1. BaNdZn₃GaO₇ (P6₃mc, hexagonal): r2SCAN shifted to the HSE06 gap (remark: 4f levels left out) direct-transition absorption onset at α = 1 × 10⁴ cm⁻¹ 3.94 eV, calculated onset energy in excess of the band gap Eg 0.02 eV, direct-transition absorption onset at α = 10 × 10⁴ cm⁻¹ 4.92 eV, coefficient of direct absorption for 589 nm light 0.00 per μm, η_max of an ideal 0.5 μm thick solar cell (direct transitions only) 0.0 %
2. FrLi₃S₂ (C2/m, monoclinic): DFT (r2SCAN) energy above the convex hull 23 meV/atom, density 3.78 g/cm³, ΔEf with SOC -1.397 eV atom⁻¹
3. Ta₂SbO₆F(110) slab (Imma, orthorhombic): band alignment in G0W0 (on r2SCAN's bands) (remark: the crystal distorts in a learned potential) surface IP (G0W0) 8.16 eV, surface G0W0 electron affinity 4.55 eV, G0W0 driving force for photocatalytic hydrogen evolution at pH 7 -0.53 eV, G0W0 driving force for oxygen evolution at pH 7 2.91 eV, lesser of the water reduction and oxidation margins at pH 7 from G_0W_0 band edges of the most stable face -0.53 eV
4. Ba₂HfTe₂S₂ (I4/mmm, tetragonal): r2SCAN+rVV10 energy above the convex hull 0.0 meV/atom, energy of cohesion 5.22 eV atom⁻¹, density 5.91 g/cm³, ΔEf with SOC -2.033 eV atom⁻¹
5. NbVSi (P4/nmm, tetragonal): MACE-MPA-0 (machine-learned potential) isotropic shear modulus μ (Hill approximation) 68.93 GPa, E_VRH 178.8 GPa, c11 191.9 GPa, c12 165.5 GPa, c13 77.07 GPa, c33 302.1 GPa
6. LiLuMnO₃ (Cmcm, orthorhombic): r2SCAN+U Lu quadrupolar coupling magnitude 3591 MHz, highest NQR transition frequency for Lu 700 MHz, electric field gradient Vzz at Mn -5.92 ×10²¹ V/m², asymmetry parameter η of the Mn EFG tensor 0.18, Mn quadrupolar coupling magnitude 47.2 MHz, highest NQR transition frequency for Mn 14.1 MHz
7. CsIn₂ (Pm-3m, cubic): DFT (r2SCAN) magnetic moment per atom 0.00 μB/atom
8. Y₅Sb₃S (P6₃/mcm, hexagonal): r2SCAN+rVV10 elastic stiffness C11 165 GPa, elastic stiffness C12 52.7 GPa, elastic stiffness C13 41.2 GPa, elastic stiffness C33 121 GPa, elastic stiffness C44 44.6 GPa
9. KLiO (Cmce, orthorhombic): PBEsol+D3(BJ) (remark: doubtful: it includes the strain energy of another functional's geometry) heat of formation -1.54 eV atom⁻¹
10. L21 Ni₂MnSn: vdW-DF3-opt2 spin moment of nickel 0.23 μ_B, spin moment of manganese 3.47 μ_B
11. CrTiGeO₆ (P4₂nm, tetragonal): r2SCAN+U shifted to the HSE06 gap refractive index in the long-wavelength limit 2.47, electronic part of the relative permittivity (εel) 6.09, optical constant n at 589 nm 3.06, optical anisotropy Δn in the long-wavelength limit 0.065, optical anisotropy Δn (589 nm) 0.133, direct-transition absorption onset at α = 1 × 10⁴ cm⁻¹ 2.10 eV
12. zircon-type terbium arsenate: DFT (r2SCAN) highest longitudinal-optic (LO) polar mode frequency 935 cm⁻¹
13. KBa₂O₆I (R-3, rhombohedral): HSE06+BSE ground-state direct-exciton binding energy 1.742 eV, R(589 nm) 9.497 %, optical constant n at 589 nm 1.891
14. tetragonal perovskite strontium stannate, Srᵢ, defect formation energy minimized over growth conditions: r2SCAN with HSE06 band edges (remark: further charges may be stable) formation energy (EF = Eg/2) 4.26 eV
15. ScAg₂In (P6₃/mmc, hexagonal): DFT (r2SCAN) small-sphere absorption in water over the 400–700 nm range 16 μm²/μm³, small-sphere absorption in water over the 700–1350 nm range 7.4 μm²/μm³
16. KSnO₂ (P-1, triclinic): DFT (r2SCAN) energy above the convex hull 26 meV/atom, energy of cohesion 4.16 eV atom⁻¹, density 4.49 g/cm³, ΔEf with SOC -1.706 eV atom⁻¹
17. LaAu4In3 (R-3m): DFT (r2SCAN) (remark: metallic, and in good metals electrons carry most of the heat) B/G 4.37, speed of sound (longitudinal) 2.89 km/s, vt 1.21 km/s, average speed of sound 1.37 km/s, θD 144 K, minimum lattice thermal conductivity 0.37 W/m-K
18. BaY2Zn3 (P4/mmm): DFT (r2SCAN) Ba-5d N(EF) per eV per Ba atom 0.66, Y-4d N(EF) per eV per Y atom 1.21, Zn-3d N(EF) per eV per Zn atom 0.013
19. ZnAl2O4 spinel (Fd-3m), interstitial H: hybrid DFT (HSE06) E(+/-) - E_VBM 4.55 eV, E_CBM - E(+/-) 1.44 eV
20. TiIrRhPb (I-4m2): DFT (r2SCAN) (remark: without LO-TO splitting) highest phonon wavenumber at q = 0 (without LO–TO splitting) 230 cm⁻¹
21. xenon (Xe) (P6₃/mmc, hexagonal), pressure: 2 GPa: DFT (LDA) calculated band gap 5.86 eV; vs experiment: Xe (solid) at ambient pressure: band gap = 9.28 eV (Wannier exciton series limit, exciton absorption spectra)
22. ZnTe(110) with a TaN overlayer: r2SCAN with HSE06 band edges (remark: this method failed a lab check: a barrier's change between two contacts on one III–V crystal; this method failed a lab check: a barrier's change between two nitrides or other such compounds on Si or Ge) ΦBn 0.922 eV, ΦBp 1.04 eV
23. Mg₄Cu₂Zn₃ (C2/m, monoclinic): DFT (r2SCAN) elastic stiffness C44 49.4 GPa, elastic stiffness C55 26.3 GPa, elastic stiffness C66 41.9 GPa, elastic stiffness C15 -2.4 GPa, elastic stiffness C25 -14.7 GPa, elastic stiffness C35 -1.3 GPa
24. BaSn₃O₄ (P-62c, hexagonal): DFT (r2SCAN) bulk modulus B 40 GPa